Computed values

Al2 Ga3 In2 Sb7 (space group R3m) by DFT-PBEsol -> unit cell volume (hexagonal axes, Z = 3) 1278 Å³
B1 Fe2 Si1 Ti1 (space group Cmcm) by DFT-r2SCAN -> unit cell volume 239.8 Å³, number of atoms in the cell 20
As1 Ca2 N1 Sr1 (space group P4/mmm) by PET-OMAD-S+D3(BJ) (machine-learned potential) -> unit cell volume 107.5 Å³, number of atoms in the cell 5
Cd1 Mo1 Ti2 (space group P4/mmm) by DFT-r2SCAN -> unit cell volume (Z = 1) 68.92 Å³, volume per atom 17.23 Å³
O3 W1 (space group P21/c) by MS0 -> unit cell volume (16 atoms) 220.4 Å³
Co8SiGe3 (space group Pm) by DFT-PBEsol -> unit cell volume 130.5 Å³, number of atoms in the cell 12, volume per atom 10.88 Å³
Ba1 Ni1 O8 Si2 Sr2 (space group P-3m1) by DFT-r2SCAN -> unit cell volume 182.2 Å³, number of formula units Z 1, volume per atom 13.02 Å³
Sn3S5Se (space group P3m1) by SevenNet-l3i5+D3(BJ) (machine-learned potential) -> unit cell volume (9 atoms) 208.6 Å³, volume per atom 23.17 Å³
BaPbNb2O6 (space group P4/mmm) by DFT-r2SCAN -> unit cell volume 135.7 Å³, number of formula units Z 1
Al3 Co1 Ir1 Pt1 (space group P4mm) by PET-OMat-S (machine-learned potential) -> unit cell volume (6 atoms) 80.33 Å³
As1 P3 Zr4 (space group Pm-3m) by DFT-r2SCAN -> unit cell volume 151.8 Å³, number of formula units Z 1
fcc Pt by optB88-vdW -> unit cell volume (4 atoms) 62.92 Å³, volume per atom 15.73 Å³